Q: What does PBEsol+DMFT give for CoSb3Se3S5 [Cm]?
A: The Sommerfeld coefficient γ is 15.19 mJ/(mol K²).

Q: What does r2SCAN give for PuU2Li3S6 [C2/m]?
A: The hull distance is 37 meV/atom, the crystal binding energy relative to isolated atoms is 4.85 eV per atom, the total density of states (TDOS) at E_F is 0.21 per eV per atom, the γ_bare is 6.0 mJ/(mol K²), the D_calc is 6.04 g cm⁻³ and the formation enthalpy with spin-orbit coupling is -1.777 eV per atom.

Q: What does r2SCAN give for SnSiP3 [Pnma]?
A: The C_V at 50 K is 26.0 J/(mol K), the C_V at 100 K is 57.5 J/(mol K), the C_V at 200 K is 93.5 J/(mol K), the C_V at 298 K is 108.0 J/(mol K), the C_V at 600 K is 120.0 J/(mol K) and the C_V at 1000 K is 123.0 J/(mol K).

Q: What does r²SCAN, harmonic give for RuKO4 [I41/a]?
A: The r2SCAN ratio of the top to the bottom of the first phonon gap (1 if gapless) is 1.25, the E_ZPE (r2SCAN) is 60.3 meV/atom and the phonon entropy at 298 K calculated with r2SCAN is 168.6 J/(mol K).